With r²SCAN, we obtain for Bi substituting for Sb (4-fold site) in Sr2Pd4PSb3 (space group P-4m2) (1 in 12) an electronic density of states near the Fermi level (within about 0.4 eV) of 0.458 states/eV per atom.

Calculations on a substitutional Ni impurity at the Pt site in L12 Pt3In (space group Pm-3m, cubic) (1/24 substitution) with PBEsol yield an electronic density of states near the Fermi level (within about 0.4 eV) of 0.727 states/eV per atom.

With PBEsol, we obtain for a substitutional Cl impurity at the C site in YRu2Zn2C (space group P4/mmm, tetragonal) (1/4 substitution) an electronic density of states near the Fermi level (within about 0.4 eV) of 0.445 states/eV per atom.

With r²SCAN+D3(BJ)-ATM, we obtain for Al substituting for Ge (next to 3 Ge and 1 Sn) in Sn7Ge4Si3 (space group Cm) (1 in 12) an electronic density of states near the Fermi level (within about 0.4 eV) of 0.108 states/eV per atom.

Calculations on CuAu-type NbIr with BEEF-vdW yield an electronic density of states near the Fermi level (within about 0.4 eV) of 0.866 states/eV per atom.

With r²SCAN, we obtain for NbTe2 (space group P63/mmc, hexagonal) ((0001) biaxial strain, ε = -1%) an electronic density of states near the Fermi level (within about 0.4 eV) of 0.629 states/eV per atom.

Calculations on Ca8Pd6CuAg (space group Fmm2) (-4.5% biaxial strain in the (100) plane) with r²SCAN yield an electronic density of states near the Fermi level (within about 0.4 eV) of 0.373 states/eV per atom, an E_strained − E_unstrained of 27.12 meV/atom and an average in-plane stress (σxx + σyy)/2 (tensile > 0) of -4.152 GPa.

With GAM, we obtain for Ti3Nb4N7 (space group R-3m) (at 3 GPa) an electronic density of states near the Fermi level (within about 0.4 eV) of 0.467 states/eV per atom.